{"formula": "La3AgO6", "sg": "P2/m, #10", "case": "point defect F_O, site 2l at 0.5 0.25 0.5, in equilibrium with the phases into which the crystal would decompose", "xc": "r²SCAN with HSE06 band edges", "remark": "further charges may be stable", "E_form (EF at midgap) [eV]": -0.02}
{"formula": "ordered SrSe0.75S0.25", "sg": "P4/mmm, #123", "case": "point defect N_S, in the growth regime where the defect forms most readily", "xc": "r²SCAN+rVV10 with HSE06 band edges", "E_form (EF at midgap) [eV]": 1.61}